[r²SCAN+rVV10 with HSE06 band edges] GaPoBr (P21/c), Br vacancy, in the growth that favours it most: energy of formation for net charge +1 with the electron chemical potential at the VBM = 0.22 eV, energy of formation for net charge 0 with the electron chemical potential at the VBM = 1.32 eV, energy of formation for net charge -1 with the electron chemical potential at the VBM = 2.55 eV
[HSE06] monoclinic FeO (C2/c, #15): formation enthalpy = -1.53 eV atom⁻¹; vs expt.: FeO (Fm-3m): formation enthalpy -272 kJ/mol, or -1.41 eV/atom